DFT (r2SCAN) gives IrSn2Sr2 (C2/m, #12) a states at the Fermi level of 0.58 per eV per atom. r2SCAN+rVV10 predicts that Ag3GeTe4 (I-42m, #121) has a states at the Fermi level of 0.59 per eV per atom. DFT (r2SCAN) predicts that ordered W0.5Mo0.5 (Imma, #74) has a states at the Fermi level of 0.45 per eV per atom. DFT (r2SCAN) gives Ge2Pt2Sr (I4/mmm, #139) a states at the Fermi level of 0.47 per eV per atom. DFT (r2SCAN) predicts that Fe4Ge4Sc3 (Immm, #71) has a states at the Fermi level of 0.67 per eV per atom. DFT (r2SCAN) predicts that Nb3Ta4V (P4/mmm, #123) has a states at the Fermi level of 1.19 per eV per atom. r2SCAN+rVV10 predicts that As4Ba4Ga (P42/nmc, #137) has a states at the Fermi level of 0.75 per eV per atom. r2SCAN+rVV10 gives Ba5PRh (P21/m, #11) a states at the Fermi level of 0.43 per eV per atom.